crystal; space group; system; method; remark; result
RbH2PO3; P21/c; C on O's site, site 4e at 0.33 0.13 0.76; r²SCAN with HSE06 band edges; -; "(-/2-) charge transition level above the VBM 6.01 eV; (-/2-) charge transition level below the CBM 2.08 eV"
YPdP; No. 62; -; DFT (r2SCAN); -; ΔE_f -1.4 eV per atom
MnPt15Zn4; No. 123; -; DFT (r2SCAN); -; "D(E_F) with spin-orbit interaction 0.87 per eV per atom; spin-orbit-corrected cohesive energy E_coh 4.69 eV per atom"
BaAg2SnSeS3; No. 1; n-type carriers; r²SCAN + spin-orbit coupling; The undoped crystal's own electrons and holes change the coefficient by 10 μV/K or more up to 10¹⁸ per cm³ at 900 K, and the second set's often at heavier doping and lower temperature too. Those values hang on the gap, and on giving electrons and holes the same relaxation time. r2SCAN usually makes a gap too narrow. HSE06 gives these bands a gap of 1.21 eV; "900 K Seebeck coefficient when doped to 1e+18 carriers per cubic centimeter -359 μV K⁻¹; 900 K Seebeck coefficient when doped to 1e+19 carriers per cubic centimeter -302 μV K⁻¹; 900 K Seebeck coefficient when doped to 1e+20 carriers per cubic centimeter -138 μV K⁻¹; 900 K Seebeck coefficient when doped to 1e+21 carriers per cubic centimeter -66 μV K⁻¹"
VFe11Si4; No. 166; -; DFT (r2SCAN); -; total magnetic moment per atom 0.0 μ_B/atom
NaV3(PO4)3; No. 46; -; r²SCAN+U; -; "3d orbital population per V atom (occupied states) 3.2; occupied V 3d band centre relative to the VBM -2.56 eV; 3p orbital population per P atom (occupied states) 1.0; occupied P 3p band centre relative to the VBM -7.96 eV; 2p orbital population per O atom (occupied states) 5.0; occupied O 2p band centre relative to the VBM -5.74 eV"
LaSbO4; P21/c; F on O's site, site 4e at 0.09 0.12 0.33; r²SCAN with HSE06 band edges; -; "ZPL position for hole capture by a center of charge -1 3.18 eV; Franck–Condon shift for hole capture at charge -1 1.41 eV; mean phonon energy ħω for hole capture at q = -1 52 meV; Huang–Rhys factor (lower bound) for hole capture in the -1 charge state 27.4; classical hole capture barrier from the configuration coordinate diagram (initial charge -1) 0.55 eV; photoluminescence peak energy for radiative recombination of a valence-band hole with the defect in charge state -1 1.77 eV"
PbZn3Se3Te; No. 156; -; DFT (LDA); -; ΔE_f -0.5 eV per atom
Sr2ScAlO6; No. 225; -; DFT (PBEsol); -; "lowest zone-center optical phonon frequency (negative if imaginary) 98.95 cm^-1; electron-phonon coupling constant λ 0.312; mean free path of electrons at 300 K 4.276 nm"
CaCu5O6; No. 131; -; r²SCAN+U; -; "mass per unit volume 5.74 g/cm^3; E_compound − E_competing phases 30 meV/atom"
FeIr2; No. 12; -; DFT (r2SCAN); metallic, and in good metals electrons carry most of the heat; "ratio of bulk modulus to shear modulus 1.92; longitudinal elastic wave velocity (v_l) 5.15 km/s; shear wave velocity 2.86 km/s; mean sound speed 3.18 km/s; θ_D 397 K; lower limit of lattice thermal conductivity 1.1 W/mK"
CdIn4As4S; No. 160; Li(Cd), at the chemical potential limit most favorable to the defect; r²SCAN+rVV10 with HSE06 band edges; -; "defect formation energy of the 0 charge state for E_F at the valence band edge 0.82 eV; defect formation energy of the -1 charge state for E_F at the valence band edge 0.85 eV"
ZrNi2Zn3; No. 191; -; r²SCAN+rVV10; -; ΔE_f -0.4 eV per atom
BiTi4S8; No. 5; -; hybrid DFT (HSE06); -; calculated VBM–CBM gap 1.0 eV
La4IrTe2Se; No. 10; -; r²SCAN+rVV10; -; "5d orbital population per La atom (occupied states) 2.1; centroid of the occupied La 5d PDOS (E_F = 0) -2.77 eV; 4f orbital population per La atom (occupied states) 0.2; centroid of the occupied La 4f PDOS (E_F = 0) -2.36 eV; 5d orbital population per Ir atom (occupied states) 8.0; centroid of the occupied Ir 5d PDOS (E_F = 0) -2.56 eV"
Cs2SnAs2Se9; P21; -; r²SCAN+rVV10; -; "⟨V_Bader⟩(Cs) 37.1 Å^3; ⟨V_Bader⟩(Sn) 17.5 Å^3; ⟨V_Bader⟩(As) 23.8 Å^3; ⟨V_Bader⟩(Se) 32.7 Å^3"
GaAl3; No. 47; -; DFT (r2SCAN); -; "stiffness matrix element C11 123 GPa; stiffness matrix element C12 70.2 GPa; stiffness matrix element C13 56.4 GPa; stiffness matrix element C22 106 GPa; stiffness matrix element C23 72.8 GPa; stiffness matrix element C33 121 GPa"
MnTeS4; P2/m; -; r²SCAN+rVV10; -; D(E_F) with spin-orbit interaction 0.05 per eV per atom
In5Sn2; No. 12; -; DFT (r2SCAN); -; "5s orbital population per In atom (occupied states) 1.3; centroid of the occupied In 5s PDOS (E_F = 0) -4.59 eV; 5p orbital population per In atom (occupied states) 1.7; centroid of the occupied In 5p PDOS (E_F = 0) -3.73 eV; 5s orbital population per Sn atom (occupied states) 1.6; centroid of the occupied Sn 5s PDOS (E_F = 0) -6.56 eV"
Pnma IrGe(001) on P42/nmc HfO2(001); -; -; r²SCAN+rVV10 with HSE06 band edges; this method failed a lab check: a barrier's change between two metals on one substrate; "φ_Bn 1.91 eV; φ_Bp 4.40 eV"
CuGa2Al6; No. 71; -; DFT (r2SCAN); -; "stiffness matrix element C11 125 GPa; stiffness matrix element C12 68.6 GPa; stiffness matrix element C13 59.3 GPa; stiffness matrix element C22 111 GPa; stiffness matrix element C23 62.2 GPa; stiffness matrix element C33 119 GPa"
trigonal CaMg2Bi2(0001)/cubic InP(111)A stack, coincidence cell 3; -; -; r²SCAN+rVV10; -; "W_sep 1.07 J m-2; d_min (film–substrate) 2.59 Å; interface dipole (ID) -0.440 eV"
MgCN2 (magnesium cyanamide); No. 166; -3% [0001] uniaxial strain; r²SCAN+rVV10; -; "hole eff. mass (directional harmonic avg.) 1.129 m_e; energy relative to the unstrained structure 11.73 meV/atom; σ (uniaxial, tension positive) -11.22 GPa"
AgCu2TaSe4; No. 111; n-type carriers; HSE06 + spin-orbit coupling; -; peak τ-scaled power factor σS²/τ at 300 K under the constraint abs(S) ≥ 100 μV K⁻¹ 12 ×10¹⁰ W/(m K² s)
marcasite-type cobalt diantimonide; -; -; DFT (r2SCAN); -; "Im ε_inter at ħω = 3 eV 30; Im ε_inter at ħω = 5 eV 10"
Ba2FeTaO6; P4/mmm; -; DFT (r2SCAN); not the ground state; volume per atom 13 Å^3/atom
Zr3AsP2; No. 194; -; DFT (r2SCAN); -; "4d-projected local density of states at the Fermi level per eV per zirconium atom 0.76; 4s-projected local density of states at the Fermi level per eV per arsenic atom 0.008; 4p-projected local density of states at the Fermi level per eV per arsenic atom 0.13; 3p-projected local density of states at the Fermi level per eV per phosphorus atom 0.14"
Bi2MgSnO6; R3; holes; HSE06 + spin-orbit coupling; -; "300 K Seebeck coefficient when doped to 1e+18 carriers per cubic centimeter 722 μV K⁻¹; 300 K Seebeck coefficient when doped to 1e+19 carriers per cubic centimeter 524 μV K⁻¹; 300 K Seebeck coefficient when doped to 1e+20 carriers per cubic centimeter 326 μV K⁻¹; 300 K Seebeck coefficient when doped to 1e+21 carriers per cubic centimeter 138 μV K⁻¹"
Y on Ga2AsP(001); -; -; r²SCAN with HSE06 band edges; "this method failed a lab check: a barrier's change between two contacts on one III–V crystal; this method failed a lab check: a barrier's change between two nitrides or other such compounds on Si or Ge"; "φ_Bn 0.57 eV; φ_Bp 1.23 eV"
AgCuAl2O4; P-6m2; Al on Cu's site; r²SCAN with HSE06 band edges; further charges may be stable; "no-phonon line energy for electron trapping by the defect in charge state +2 1.26 eV; reorganization energy for electron capture by the q = +2 defect 0.28 eV; average phonon energy for electron capture in charge state +2 79 meV; lower bound on the Huang–Rhys factor S for electron capture in charge state +2 3.6; classical electron capture barrier for charge state +2 0.84 eV; photoluminescence peak energy for radiative recombination of a conduction-band electron with the defect in charge state +2 0.97 eV"
Zr3VRu4; No. 123; -; DFT (r2SCAN); -; "4d-projected local density of states at the Fermi level per eV per zirconium atom 0.22; 3d-projected local density of states at the Fermi level per eV per vanadium atom 0.72; 4d-projected local density of states at the Fermi level per eV per ruthenium atom 0.29"
FeTi6S12; No. 12; -; DFT (r2SCAN); -; "stiffness matrix element C11 78.2 GPa; stiffness matrix element C12 18.3 GPa; stiffness matrix element C13 34.1 GPa; stiffness matrix element C22 153 GPa; stiffness matrix element C23 33.0 GPa; stiffness matrix element C33 116 GPa"